DFT results

Formula, Space group, Case, Functional, Remark, Result
triclinic LaNbO6Te, P-1, -, r2SCAN shifted to the HSE06 gap, -, direct absorption onset at α = 1 μm⁻¹ 4.92 eV; calculated absorption onset energy minus bandgap 0.08 eV; direct absorption onset at α = 10 μm⁻¹ 5.32 eV; coefficient of direct absorption for 589 nm light 0.00 per μm; ideal PCE at 0.5 μm absorber thickness (direct transitions only) 0.0 %
CoCNO2H5Cl2, C2/c, -, PBEsol+DMFT, -, largest persistent d-electron local moment in the paramagnet 2.867 μ_B; largest instantaneous d-electron local moment 2.892 μ_B
hexahydroborite (Ca[B(OH)4]2·2H2O), -, hole transport, r2SCAN + spin-orbit coupling, -, "Seebeck coefficient (1e+18 cm⁻³ doping, 300 K) 688 μV/K; Seebeck coefficient (1e+19 cm⁻³ doping, 300 K) 490 μV/K; Seebeck coefficient (1e+20 cm⁻³ doping, 300 K) 296 μV/K; Seebeck coefficient (1e+21 cm⁻³ doping, 300 K) 125 μV/K"
tetragonal PdNb, P4/nmm, -, r2SCAN, -, ρ_calc 10.00 g/cm3; nearest-neighbor distance averaged over all atoms 2.704 Å; lattice constant a 3.311 Å; length of lattice vector c 6.038 Å; mean distance between the niobium site and the 14 closest atoms 2.985 Å
rhombohedral Sc4Ba3O9, R-3, -, HSE06, -, high-frequency dielectric constant 4.04; optical refractive index 2.01; linear birefringence 0.042; normal-incidence reflectance below the band gap 0.113; high-frequency polarizability α∞ 27.7 Å³ per formula unit
orthorhombic Sc3GeS2, Immm, -, r2SCAN, -, shear modulus of elasticity 66 GPa; Young's modulus E 160 GPa
tetragonal Ga2Pd4MgSc, P4/mmm, -, r2SCAN, -, Vzz(Mg) 0.18 ×10²¹ V/m²; quadrupole asymmetry parameter for magnesium 0.00; magnitude of the Mg quadrupole coupling constant 0.870 MHz; highest nuclear quadrupole resonance frequency of magnesium 0.261 MHz; Vzz(Pd) 2.36 ×10²¹ V/m²; quadrupole asymmetry parameter for palladium 0.38
monoclinic Zn3Nb4Y2C3, C2/c, -, r2SCAN, -, carbon 2p occupation number per atom 3.2; centre of gravity of the occupied C 2p states with respect to the Fermi energy -3.80 eV
tetragonal RhHf5Sb2, I4/mcm, -, r2SCAN+D3(BJ), doubtful: it includes the strain energy of another functional's geometry, ΔHf -0.63 eV/atom
monoclinic Ga2Ba3Sb4, C2/m, -, r2SCAN + spin-orbit coupling, "The undoped crystal's own electrons and holes change the coefficient by 10 μV/K or more up to 10²⁰ per cm³ at 300 K, up to 10²¹ at 600 K and up to 10²¹ at 900 K, and the second set's often at heavier doping and lower temperature too. Those values, of which some even have their sign reversed, hang on the overlap, and on giving electrons and holes the same relaxation time. r2SCAN can close a real gap. HSE06 gives these bands no gap", ni(300 K) 1.8e+20 cm⁻³; ni(600 K) 2.3e+20 cm⁻³; ni(900 K) 3.2e+20 cm⁻³
RuNiCu, Imm2, at 7.5 GPa, PET-MAD-S 1.6 (machine-learned potential), -, volume per atom 11.5 Å^3/atom
lead (100) [Fm-3m] covered by dizirconium silicide (101) [I4/mcm], -, -, r2SCAN+rVV10, -, interface separation energy 2.06 J/m2; minimum interfacial distance 2.77 Å; work function difference (Zr2Si minus Pb) -0.479 eV
cubic Ru7Ir, Fm-3m, -, PET-MAD-S 1.6 (machine-learned potential), -, lowest optical phonon frequency at Γ (imaginary shown as negative) 68.59 cm^-1
monoclinic Ag3PF6Cl2, C2/m, -, r2SCAN, -, volume per atom 16.5 Å^3/atom
monoclinic MgSc3N, C2/m, -, r2SCAN, -, plasma frequency ωp 1.58 eV; rms band velocity at the Fermi level 1.99 ×10⁵ m/s; λ × ρ0 42.3 ×10⁻¹⁶ Ω m²; minimum plasma frequency 1.17 eV; largest principal plasma frequency 1.77 eV; ρ0λ along the best axis 33.5 ×10⁻¹⁶ Ω m²
HfTe, P4/nmm, -, r2SCAN+D3, -, shear modulus of elasticity 38 GPa; Young's modulus E 93 GPa